Formula, Symmetry, System, Method, Result
CdAu₂Zn, #123, -, MACE-MPA-0 (machine-learned potential), average volume per atom 17.9 Å³/atom
AgMo3O6(PO4)2, P21/m, "(10-1) surface, ending in Ag (out of AgMo) over 2 O, Mo, O, O, O, O, Mo (out of AgMo) and P", r2SCAN+U, specific surface energy 0.42 J/m2